Calculated properties

PBEsol+DMFT run on LaOsRuSi2 in I-4m2, no. 119 finished: largest persistent d-electron local moment in the paramagnet = 0.024 μB, largest instantaneous d-shell magnetic moment = 1.429 μB, quasiparticle mass renormalisation = 1.037
PBEsol+DMFT run on CrHfTa in Imma, no. 74 finished: largest persistent d-electron local moment in the paramagnet = 0.399 μB, largest instantaneous d-shell magnetic moment = 2.067 μB, quasiparticle mass renormalisation = 1.221
PBEsol+DMFT run on CoCu2 in C2/m, no. 12, same cell size and shape as IrCu2 finished: largest persistent d-electron local moment in the paramagnet = 1.345 μB, largest instantaneous d-shell magnetic moment = 1.747 μB, quasiparticle mass renormalisation = 4.396
PBEsol+DMFT run on ilmenite-type LiNbO3 in R-3, no. 148, shear strain of +4.5% between the [1-100] and [11-20] directions finished: largest persistent d-electron local moment in the paramagnet = 0.000 μB, largest instantaneous d-shell magnetic moment = 1.365 μB
PBEsol+DMFT run on FeIr4Ru4 in I4/mmm, no. 139, (100) facet, slab thickness = 8.0 Å finished: largest persistent d-electron local moment in the paramagnet = 1.986 μB, largest instantaneous d-shell magnetic moment = 2.498 μB
PBEsol+DMFT run on Ta3V in Fm-3m, no. 225, (110) facet, slab thickness = 4.5 Å finished: largest persistent d-electron local moment in the paramagnet = 0.485 μB, largest instantaneous d-shell magnetic moment = 1.943 μB, quasiparticle mass renormalisation = 1.147
PBEsol+DMFT run on PdPtSi in P4/nmm, no. 129 finished: largest persistent d-electron local moment in the paramagnet = 0.014 μB, largest instantaneous d-shell magnetic moment = 0.711 μB, quasiparticle mass renormalisation = 1.012
PBEsol+DMFT run on CsF6Mn in R-3m, no. 166 finished: largest persistent d-electron local moment in the paramagnet = 2.847 μB, largest instantaneous d-shell magnetic moment = 3.069 μB
PBEsol+DMFT run on Al2CoFe4 in R-3m, no. 166, at 6 GPa finished: largest persistent d-electron local moment in the paramagnet = 1.775 μB, largest instantaneous d-shell magnetic moment = 2.304 μB
PBEsol+DMFT run on Ba2CuNiO4 in C2/m, no. 12, (001)-plane biaxial strain: -2% finished: largest persistent d-electron local moment in the paramagnet = 0.805 μB, largest instantaneous d-shell magnetic moment = 0.933 μB
PBEsol+DMFT run on ScTiPbN in P63mc finished: largest persistent d-electron local moment in the paramagnet = 0.181 μB, largest instantaneous d-shell magnetic moment = 1.577 μB, quasiparticle mass renormalisation = 1.165
PBEsol+DMFT run on MnPt7 in I4/mmm, no. 139, +0.5% strain applied along the [110] axis finished: largest persistent d-electron local moment in the paramagnet = 3.942 μB, largest instantaneous d-shell magnetic moment = 4.049 μB